DFT results

r2SCAN+rVV10 predicts that KIn2Sn2Br7 (Imm2) has an electron density-of-states effective mass of 1.3 m_0, a conduction band effective density of states N_c at 300 K of 3.7e+19 cm^-3, an energy of the next conduction band above the lowest one of 0.02 eV, a hole effective mass of 0.49 m_0, a hole DOS effective mass of 2.4 m_0 and a valence band effective density of states N_v at 300 K of 9.4e+19 cm^-3.
r2SCAN+rVV10 predicts that Sr4BiNTe (I4mm) has an electron density-of-states effective mass of 0.38 m_0, a conduction band effective density of states N_c at 300 K of 5.9e+18 cm^-3, an energy of the next conduction band above the lowest one of 0.51 eV, a hole effective mass of 0.83 m_0, a hole DOS effective mass of 1.3 m_0 and a valence band effective density of states N_v at 300 K of 3.9e+19 cm^-3.